Computed values

Fe<sub>2</sub>Ir<sub>3</sub> (R-3m, rhombohedral); r²SCAN; energy above hull: 88 meV/atom; cohesive energy: 6.22 eV/atom; states at Fermi level: 0.88 per eV per atom; unenhanced Sommerfeld coefficient: 10.40 mJ/(mol K²); density: 16.92 g/cm³; formation energy with spin-orbit coupling: -0.085 eV/atom
Co<sub>3</sub>CuAl<sub>2</sub> (P3m1, trigonal), pressurized to 4.5 GPa; PBEsol+DMFT; electronic heat capacity coefficient γ: 40.806 mJ/(mol K²)